HSE06 gives Mg2Co3Ga [R-3m] (remark: doubtful) a conventional cell volume (hexagonal axes, Z = 3) of 272.1 Å³ and a volume per atom of 15.12 Å³.
r²SCAN+SOC predicts that orthorhombic TiIr [Cmcm, no. 63] has a volume of the conventional unit cell of 237.6 Å³, a number of atoms in the cell of 16 and a volume per atom of 14.85 Å³.